| formula | space group | case | theory | remark | result |
|---|---|---|---|---|---|
| Cu1 O8 S2 Tl1 | P-3 | - | r2SCAN meta-GGA | - | magnetic moment per atom 0.17 μB/atom |
| MnGaB | Cmmm | - | r2SCAN meta-GGA | With all its spins parallel, the crystal lies 8.3 meV per spin above this order in r2SCAN, which is far less than in the model. So its spins don't follow the model, and none of these values can be relied on | antiferromagnetic ordering temperature 806 K; mean-field transition temperature TMF 1250 K; Curie–Weiss θ 1070 K; magnon band width 475 meV |
| Cr-Rh compound CrRh2 | I4/mmm | - | DFT (PBEsol) | - | density of states within about 0.2 eV of the Fermi energy 1.014 states/eV per atom; Fermi-surface average of vF 4.346 10⁵ m/s; Voigt–Reuss–Hill shear modulus 152.0 GPa; modulus of elasticity (Hill average) 387.2 GPa; elastic stiffness constant C11 553.4 GPa; elastic stiffness constant C12 104.4 GPa |
| Ag1 Mg1 O6 Se2 | C2/m | under uniaxial strain of +2.4% in the [100] direction | HSE12 | - | density of states within about 0.2 eV of the Fermi energy 0.139 states/eV per atom; ΔE vs. the undeformed cell 0.745 meV atom⁻¹; longitudinal stress in uniaxial tension (+) or compression (−) 0.691 GPa |
| Ti-Ru-Au compound Ti3Ru2Au | P4/mmm | - | r2SCAN meta-GGA | - | color coordinate L* 78; colour parameter a* 3; colour coordinate b* -1; CIELAB chroma C* 3 |
| Al3 Sb1 Se2 | Immm | at p = 0.5 GPa | HSE06 hybrid DFT | - | density of states within about 0.2 eV of the Fermi energy 0.247 states/eV per atom |
| iron technetium bromide (Fe2TcBr8) | C2/m | - | r²SCAN+U+rVV10 | - | mean Bader effective charge QB of Fe 1.20 e; mean Bader effective charge QB of Tc 1.39 e; mean Bader effective charge QB of Br -0.47 e |
| Zn2OS | I-42d | (110) surface, ending in Zn over OS, from the bulk band edges | HSE06 hybrid DFT | - | valence band maximum below the vacuum level 6.72 eV |